Calculated properties

[r²SCAN] Hf2TiN (Immm): rigidity modulus = 90 GPa, modulus of elasticity = 229 GPa
[r2SCAN+rVV10] B8 aluminum arsenide: rigidity modulus = 44 GPa, modulus of elasticity = 113 GPa; vs lab value: AlAs (F-43m): shear modulus 42.4 GPa, Young's modulus 116 GPa